Simulation summary

Calculations on Rb2AuInBr4 (P2/m) with r²SCAN yield a conventional cell volume (Z = 1) of 313.2 Å³.

Calculations on LaNb2O6 (Pmma) with r²SCAN yield a unit-cell volume (Z = 2) of 249.5 Å³.

With GGA-PBEsol, we obtain for RuIr3Co (C2/m) a volume of the unit cell of 265.2 Å³ and a number of atoms in the cell of 20.

Calculations on Sc2Rh2Ga3 (C2/m) with r²SCAN yield a volume of the unit cell of 234.1 Å³ and a number of formula units Z of 2.

With HSE, we obtain for Hf2P2TeSe (Imm2) a unit cell volume of 237.7 Å³ and a number of atoms in the cell of 12.

With SOGGA11, we obtain for BeMg3S4 (I-42m) a volume of the conventional unit cell (Z = 2) of 331.6 Å³ and a volume per atom of 20.73 Å³.

Calculations on ZrCl (R-3m) with r2SCAN+rVV10 yield a cell volume (hexagonal axes) of 270.7 Å³ and a number of formula units Z of 6.

Calculations on Sc7Si2Te2 (Imm2) with r²SCAN yield a cell volume (22 atoms) of 488.0 Å³ and a volume per atom of 22.18 Å³.